Computed values

We ran r²SCAN on MnCo3Pt12 in P4/mmm and found that its Fermi-level DOS projected onto Mn 3d orbitals (per eV per Mn atom) is 0.21, its Fermi-level DOS projected onto Co 3d orbitals (per eV per Co atom) is 0.56 and its Fermi-level DOS projected onto Pt 5d orbitals (per eV per Pt atom) is 0.82.
When TiTaNb4 in C2/m is calculated with r²SCAN, the Fermi-level DOS projected onto Ti 3d orbitals (per eV per Ti atom) is 1.82, the Fermi-level DOS projected onto Ta 5d orbitals (per eV per Ta atom) is 1.13 and the Fermi-level DOS projected onto Nb 4d orbitals (per eV per Nb atom) is 1.27.
When triclinic RuPdF5 in P-1 is calculated with r²SCAN, the Fermi-level DOS projected onto Pd 4d orbitals (per eV per Pd atom) is 0.61, the Fermi-level DOS projected onto Ru 4d orbitals (per eV per Ru atom) is 0.64 and the Fermi-level DOS projected onto F 2p orbitals (per eV per F atom) is 0.039.
We ran r²SCAN on monoclinic PdNiTi in C2/m and found that its Fermi-level DOS projected onto Ti 3d orbitals (per eV per Ti atom) is 0.78, its Fermi-level DOS projected onto Ni 3d orbitals (per eV per Ni atom) is 0.33 and its Fermi-level DOS projected onto Pd 4d orbitals (per eV per Pd atom) is 0.12.
We ran r²SCAN on tetragonal AlFeTa4 in P4/mcc and found that its Fermi-level DOS projected onto Ta 5d orbitals (per eV per Ta atom) is 0.66, its Fermi-level DOS projected onto Fe 3d orbitals (per eV per Fe atom) is 0.68 and its Fermi-level DOS projected onto Al 3p orbitals (per eV per Al atom) is 0.17.
When trigonal PdIrRh in P-3m1 is calculated with r²SCAN, the Fermi-level DOS projected onto Rh 4d orbitals (per eV per Rh atom) is 1.56, the Fermi-level DOS projected onto Ir 5d orbitals (per eV per Ir atom) is 0.87 and the Fermi-level DOS projected onto Pd 4d orbitals (per eV per Pd atom) is 1.41.
We ran r²SCAN on monoclinic ordered FeSb0.5As1.5 in Pm and found that its Fermi-level DOS projected onto Fe 3d orbitals (per eV per Fe atom) is 0.40, its Fermi-level DOS projected onto Sb 5s orbitals (per eV per Sb atom) is 0.009, its Fermi-level DOS projected onto Sb 5p orbitals (per eV per Sb atom) is 0.098, its Fermi-level DOS projected onto As 4s orbitals (per eV per As atom) is 0.008 and its Fermi-level DOS projected onto As 4p orbitals (per eV per As atom) is 0.093.
We ran r²SCAN on tetragonal Pt14MnMo in P4/mmm and found that its Fermi-level DOS projected onto Mo 4d orbitals (per eV per Mo atom) is 1.20, its Fermi-level DOS projected onto Mn 3d orbitals (per eV per Mn atom) is 0.29 and its Fermi-level DOS projected onto Pt 5d orbitals (per eV per Pt atom) is 1.02.
We ran r²SCAN on Ba4CaB3N6 in Im-3m and found that its Fermi-level DOS projected onto Ba 5d orbitals (per eV per Ba atom) is 1.55, its Fermi-level DOS projected onto Ca 3d orbitals (per eV per Ca atom) is 1.60, its Fermi-level DOS projected onto B 2p orbitals (per eV per B atom) is 0.36 and its Fermi-level DOS projected onto N 2p orbitals (per eV per N atom) is 0.10.
We ran r²SCAN on orthorhombic BiPd2La in Pmmn and found that its Fermi-level DOS projected onto La 5d orbitals (per eV per La atom) is 0.35, its Fermi-level DOS projected onto La 4f orbitals (per eV per La atom) is 0.030, its Fermi-level DOS projected onto Pd 4d orbitals (per eV per Pd atom) is 0.088, its Fermi-level DOS projected onto Bi 6s orbitals (per eV per Bi atom) is 0.021 and its Fermi-level DOS projected onto Bi 6p orbitals (per eV per Bi atom) is 0.12.
We ran r²SCAN on tetragonal Co2MgY2 in P4/mbm and found that its Fermi-level DOS projected onto Y 4d orbitals (per eV per Y atom) is 0.64 and its Fermi-level DOS projected onto Co 3d orbitals (per eV per Co atom) is 0.60.
When hexagonal AlCr2B6 in P6/mmm is calculated with r²SCAN, the Fermi-level DOS projected onto Cr 3d orbitals (per eV per Cr atom) is 0.58, the Fermi-level DOS projected onto Al 3p orbitals (per eV per Al atom) is 0.007 and the Fermi-level DOS projected onto B 2p orbitals (per eV per B atom) is 0.072.
We ran r²SCAN on tetragonal MnTi3 in P4/mmm and found that its Fermi-level DOS projected onto Ti 3d orbitals (per eV per Ti atom) is 0.76 and its Fermi-level DOS projected onto Mn 3d orbitals (per eV per Mn atom) is 0.45.
We ran r²SCAN on Ti2TaNb3 in P-1 and found that its Fermi-level DOS projected onto Ti 3d orbitals (per eV per Ti atom) is 1.53, its Fermi-level DOS projected onto Ta 5d orbitals (per eV per Ta atom) is 1.03 and its Fermi-level DOS projected onto Nb 4d orbitals (per eV per Nb atom) is 1.04.
When rhombohedral W2V2Nb in R-3m is calculated with r²SCAN, the Fermi-level DOS projected onto Nb 4d orbitals (per eV per Nb atom) is 0.66, the Fermi-level DOS projected onto V 3d orbitals (per eV per V atom) is 1.39 and the Fermi-level DOS projected onto W 5d orbitals (per eV per W atom) is 0.55.
When tetragonal AgPd6Ti in P4/mmm is calculated with r²SCAN, the Fermi-level DOS projected onto Ti 3d orbitals (per eV per Ti atom) is 0.67, the Fermi-level DOS projected onto Pd 4d orbitals (per eV per Pd atom) is 0.70 and the Fermi-level DOS projected onto Ag 4d orbitals (per eV per Ag atom) is 0.12.